DFT results

| crystal | symmetry | method | colour CIELAB (L*) | colour CIELAB (a*) | colour CIELAB (b*) | colour CIELAB (C*) |
|---|---|---|---|---|---|---|
| Y2RuAg | P4/mmm | r2SCAN meta-GGA | 76 | 1 | 5 | 5 |
| K2Pd3As | R-3m | r2SCAN meta-GGA | 70 | -1 | -2 | 2 |
| ScZr2N3 | P-3m1 | r2SCAN meta-GGA | 91 | -14 | 68 | 69 |
| Au3Ge2Bi2 | C2/m | r²SCAN+rVV10 | 86 | 1 | 5 | 5 |
| Ba2Ag3ZnBi4 | P-4m2 | r²SCAN+rVV10 | 76 | -2 | -3 | 3 |
| Sc3Pd4In4 | Immm | r2SCAN meta-GGA | 79 | 2 | 9 | 9 |
| IrPt2Zn8 | Immm | r2SCAN meta-GGA | 80 | -1 | 8 | 8 |
| ScNb4Mn5 | P4/mmm | r2SCAN meta-GGA | 80 | 0.00 | 0.00 | 1 |
| Ba2CuAl | R3m | r²SCAN+rVV10 | 83 | -5 | 15 | 16 |
| NbRh2Pt | P4/mmm | r2SCAN meta-GGA | 83 | 1 | -2 | 3 |
| Sc2Ru3Ga3 | Pmmm | r2SCAN meta-GGA | 76 | 6 | 1 | 6 |
| Ca8Ag2Sn | C2/m | r2SCAN meta-GGA | 80 | 3 | 4 | 5 |
| Y3CuAu2 | P-3m1 | r2SCAN meta-GGA | 67 | 14 | 7 | 15 |
| La2Cu3InSn4 | P-4m2 | r2SCAN meta-GGA | 80 | 0.00 | 0.00 | 0.00 |
| LiYCu2P2 | P-3m1 | r2SCAN meta-GGA | 71 | 2 | 0.00 | 2 |
| Ir3AuBi8 | R-3 | r²SCAN+rVV10 | 82 | -1 | 2 | 2 |